Simulation summary

HSE06 predicts that rhombohedral Pb6ZnSTe6 in R3m, no. 160 (remark: doubtful: the cells may differ in a second way, such as a distortion that only some of them made, so their differences needn't come from the stated change) has a unit cell volume (hexagonal axes, Z = 3) of 1351 Å³.
r2SCAN+D3 gives half-Heusler LiCdP in F-43m a unit cell volume (Z = 4) of 220.9 Å³.